Simulation summary

Formula; Symmetry; Method; Distance to the convex hull [meV per atom]; Cohesive energy (E_coh) [eV atom⁻¹]; Density of states at the Fermi level [per eV per atom]; γ_bare [mJ/(mol K²)]; Crystal density [g/cc]; Heat of formation with spin-orbit effects included [eV atom⁻¹]
thallium neptunium vanadium sulfide Tl3Np2VS6; #12; r²SCAN; 44; 4.43; 0.17; 4.8; 7.27; -1.253